{"formula": "FeMn2B2", "sg": "Cmmm, No. 65", "xc": "DFT-r2SCAN", "elastic shear modulus [GPa]": 147, "E-modulus [GPa]": 358, "Poisson's ratio": 0.22, "density ρ [g cm⁻³]": 6.86, "bulk modulus under hydrostatic loading [GPa]": 211, "elastic anisotropy index Aᵁ": 0.10}
{"formula": "AgZnNbO4", "sg": "I-4", "case": "-1.5% biaxial strain in the (001) plane", "xc": "DFT-PBEsol", "effective mass of electrons [m₀]": 0.61}